Cs₂LiCl₃ (space group Cmcm, no. 63), hydrogen interstitial | r2SCAN, against HSE06's band edges | position of the defect's donor level below E_CBM: 2.65 eV | deepest defect level measured from the nearest band edge: 2.65 eV | acceptor transition level relative to the valence band maximum: 3.88 eV | formation energy of H_i⁺ at the VBM: -1.19 eV
ScSBr (space group C2/m, no. 12) | r2SCAN+D3(BJ) | a-axis lattice constant: 13.30 Å | cell parameter along the b axis: 4.173 Å | lattice constant c: 7.131 Å | volumetric mass density: 3.108 g cm⁻³ | mean nearest-neighbour distance: 2.504 Å | lattice angle β of the conventional cell: 122.1 deg
KLiHg₂F₈ (space group P-1, no. 2) | r²SCAN | minimum Hg–F interatomic distance: 2.05 Å | minimum Li–F interatomic distance: 2.10 Å | minimum K–F interatomic distance: 2.54 Å
NiIr2Si2 (space group C2/m) | SevenNet-l3i5 (machine-learned potential) | compression modulus: 201 GPa
AsF4 (space group P1), at 1.5 GPa | G0W0+BSE | lowest direct exciton binding energy: 3.239 eV | energy of the lowest optically active exciton: 6.210 eV | refractive index at 589 nm including excitonic effects: 1.558
MnAs₂Se₄ (space group C2/m, no. 12) | r2SCAN+rVV10 | highest spin moment in any atom-centred sphere: 4.33 μ_B
β-osmium tetraphosphide (space group P-1, no. 2), (11-2) facet, outermost layer 2 P, subsurface 3 P | r²SCAN | γ_surf: 1.3 J m-2
Sr₂Ga (space group Pnma, no. 62), (100) facet | r²SCAN (remark: on the first side of (100), C next to Sr, H to Ga and Sr) | r2SCAN E_act for surface dissociation of CH₄ (gas-phase initial state): 0.99 eV | energy barrier for CH₄ dissociation from the molecularly adsorbed state (r²SCAN): 1.08 eV | r2SCAN TS energy for CH₄ dissociation relative to the gas-phase molecule and clean surface: 0.99 eV | energy of dissociatively adsorbed CH₄ with adjacent fragments, using the r²SCAN functional: -0.30 eV
CdInAsS (space group R3m, no. 160) | r2SCAN+rVV10 | atomic volume: 27 Å3/atom
V₅Se₄ (space group C2/m, no. 12) | r²SCAN | g(EF): 0.024 per eV per atom
SrSc₂Te₄ (space group Pnma, no. 62) | r2SCAN+rVV10 | net magnetic moment μ: 0.0 μB per atom
MnNi₆Zn (space group P4/mmm, no. 123) | r²SCAN | minimum plasma frequency over all directions: 5.44 eV | intraband plasma frequency maximised over crystal directions: 5.69 eV | Drude plasma frequency for E ∥ a: 5.44 eV | b-axis plasma frequency: 5.44 eV | plasma frequency ωp along c: 5.69 eV | √⟨v_F²⟩: 4.75 10⁵ m/s
(HfO₂)₀.₉₄₇(Al₂O₃)₀.₀₅₃ glass | r2SCAN+rVV10 (remark: a learned potential made the glass) | Cahill-Pohl minimum thermal conductivity at 300 K: 0.93 W/mK | high-temperature amorphous limit of thermal conductivity (Cahill–Pohl): 1.0 W/mK | longitudinal wave velocity: 4.78 km s⁻¹ | shear wave velocity: 2.52 km s⁻¹
CaCu₂Zn₂ (space group I4/mmm, no. 139) | r²SCAN | main component Vzz of the EFG tensor at Ca: 1.81 ×10²¹ V/m² | EFG asymmetry parameter η at the Ca site: 0.00 | Ca quadrupolar coupling constant CQ (absolute value): 1.78 MHz | frequency of the uppermost Ca NQR line: 0.382 MHz | main component Vzz of the EFG tensor at Cu: -2.09 ×10²¹ V/m² | EFG asymmetry parameter η at the Cu site: 0.00
Ca₂GeSe₄ (space group Pnma, no. 62) | r2SCAN+rVV10 | electron occupation of the 4s subshell per germanium atom: 1.3 | centroid of the occupied Ge 4s PDOS (E_VBM = 0): -9.10 eV | electron occupation of the 4p subshell per germanium atom: 2.2 | electron occupation of the 4p subshell per selenium atom: 4.9 | centroid of the occupied Se 4p PDOS (E_VBM = 0): -1.49 eV
Sc₂Mo₃Si₄ (space group Pnma, no. 62) | r2SCAN + SOC (remark: The undoped crystal's own electrons and holes change the coefficient by 10 μV/K or more up to 10²¹ per cm³ at 300 K, up to 10²¹ at 600 K and up to 10²¹ at 900 K, and the second set's often at heavier doping and lower temperature too. Those values, of which some even have their sign reversed, hang on the overlap, and on giving electrons and holes the same relaxation time. HSE06 gives these bands no gap) | thermopower S (undoped, T = 300 K): 10 μV/K | thermopower S (undoped, T = 600 K): -4 μV/K | thermopower S (undoped, T = 900 K): -14 μV/K